Computed values

According to r2SCAN with spin–orbit coupling, electrons in strontium hafnate [Imma, orthorhombic] has a highest power factor over relaxation time (with a coefficient of at least 100 microvolt per K, 300 K) of 4.2 ×10¹⁰ W/(m K² s) and a highest power factor over relaxation time (with a coefficient of at least 100 microvolt per K, 600 K) of 18 ×10¹⁰ W/(m K² s). According to r2SCAN with spin–orbit coupling, holes in Ba$_2$Mg$_3$F$_{10}$ [C2/m, monoclinic] (remark: The holes are so heavy that they may hop rather than move in bands, which the calculation assumes) has a highest power factor over relaxation time (300 K) of 2.4 ×10¹⁰ W/(m K² s) and a highest power factor over relaxation time (600 K) of 2.9 ×10¹⁰ W/(m K² s). At the HSE06 with spin–orbit coupling level, electrons in BaAsS$_3$ [P2$_1$/c, monoclinic] shows a highest power factor over relaxation time (300 K) of 13 ×10¹⁰ W/(m K² s), a highest power factor over relaxation time (600 K) of 18 ×10¹⁰ W/(m K² s) and a highest power factor over relaxation time (900 K) of 18 ×10¹⁰ W/(m K² s). At the r2SCAN with spin–orbit coupling level, holes in LaYO2 [R-3m] (remark: The undoped crystal's own electrons and holes change the coefficient by 10 μV/K or more up to 10²⁰ per cm³ at 300 K, up to 10²¹ at 600 K and up to 10²¹ at 900 K, and the second set's often at heavier doping and lower temperature too. Those values, of which some even have their sign reversed, hang on the overlap, and on giving electrons and holes the same relaxation time. r2SCAN can close a real gap. HSE06 gives these bands no gap) shows a highest power factor over relaxation time (300 K) of 9.5 ×10¹⁰ W/(m K² s), a highest power factor over relaxation time (600 K) of 14 ×10¹⁰ W/(m K² s) and a highest power factor over relaxation time (900 K) of 11 ×10¹⁰ W/(m K² s). According to HSE06 with spin–orbit coupling, holes in CdZnTe$_2$ [P3m1, trigonal] has a highest power factor over relaxation time (300 K) of 4.3 ×10¹⁰ W/(m K² s), a highest power factor over relaxation time (600 K) of 14 ×10¹⁰ W/(m K² s) and a highest power factor over relaxation time (900 K) of 24 ×10¹⁰ W/(m K² s). At the r2SCAN with spin–orbit coupling level, holes in Ba2GaSnP [P2_1/m] (remark: The undoped crystal's own electrons and holes change the coefficient by 10 μV/K or more up to 10¹⁹ per cm³ at 300 K, up to 10²⁰ at 600 K and up to 10²⁰ at 900 K, and the second set's often at heavier doping and lower temperature too. Those values hang on the gap, and on giving electrons and holes the same relaxation time. r2SCAN usually makes a gap too narrow. HSE06 gives these bands a gap of 0.25 eV) shows a highest power factor over relaxation time (300 K) of 5.2 ×10¹⁰ W/(m K² s), a highest power factor over relaxation time (600 K) of 12 ×10¹⁰ W/(m K² s) and a highest power factor over relaxation time (900 K) of 14 ×10¹⁰ W/(m K² s). According to HSE06 with spin–orbit coupling, holes in Sr$_2$ZnTeO$_6$ [C2/m, monoclinic] has a highest power factor over relaxation time (300 K) of 26 ×10¹⁰ W/(m K² s), a highest power factor over relaxation time (600 K) of 47 ×10¹⁰ W/(m K² s) and a highest power factor over relaxation time (900 K) of 53 ×10¹⁰ W/(m K² s). According to r2SCAN with spin–orbit coupling, electrons in Ba$_2$SnSe$_2$S$_2$ [P2$_1$/m, monoclinic] has a highest power factor over relaxation time (300 K) of 4.7 ×10¹⁰ W/(m K² s), a highest power factor over relaxation time (600 K) of 15 ×10¹⁰ W/(m K² s) and a highest power factor over relaxation time (900 K) of 25 ×10¹⁰ W/(m K² s). At the r2SCAN with spin–orbit coupling level, electrons in BaCaAs$_2$ [P$\bar{6}$m2, hexagonal] (remark: The undoped crystal's own electrons and holes change the coefficient by 10 μV/K or more up to 10¹⁸ per cm³ at 300 K, up to 10¹⁹ at 600 K and up to 10¹⁹ at 900 K, and the second set's often at heavier doping and lower temperature too. Those values hang on the gap, and on giving electrons and holes the same relaxation time. r2SCAN usually makes a gap too narrow. HSE06 gives these bands a gap of 0.44 eV) shows a highest power factor over relaxation time (with a coefficient of at least 100 microvolt per K, 600 K) of 13 ×10¹⁰ W/(m K² s) and a highest power factor over relaxation time (with a coefficient of at least 100 microvolt per K, 900 K) of 29 ×10¹⁰ W/(m K² s). According to HSE06 with spin–orbit coupling, electrons in Cs2TeI6 [Fm-3m] has a highest power factor over relaxation time (300 K) of 8.7 ×10¹⁰ W/(m K² s), a highest power factor over relaxation time (600 K) of 22 ×10¹⁰ W/(m K² s) and a highest power factor over relaxation time (900 K) of 34 ×10¹⁰ W/(m K² s). According to r2SCAN with spin–orbit coupling, electrons in Y$_4$C$_7$ [P2$_1$/c, monoclinic] (remark: The undoped crystal's own electrons and holes change the coefficient by 10 μV/K or more up to 10¹⁹ per cm³ at 900 K, and the second set's often at heavier doping and lower temperature too. Those values hang on the gap, and on giving electrons and holes the same relaxation time. r2SCAN usually makes a gap too narrow. HSE06 gives these bands a gap of 1.19 eV) has a highest power factor over relaxation time (300 K) of 14 ×10¹⁰ W/(m K² s), a highest power factor over relaxation time (600 K) of 28 ×10¹⁰ W/(m K² s) and a highest power factor over relaxation time (900 K) of 37 ×10¹⁰ W/(m K² s). At the HSE06 with spin–orbit coupling level, holes in SrMgGe [Pnma, orthorhombic] shows a highest power factor over relaxation time (with a coefficient of at least 100 microvolt per K, 300 K) of 4.3 ×10¹⁰ W/(m K² s) and a highest power factor over relaxation time (with a coefficient of at least 100 microvolt per K, 600 K) of 18 ×10¹⁰ W/(m K² s).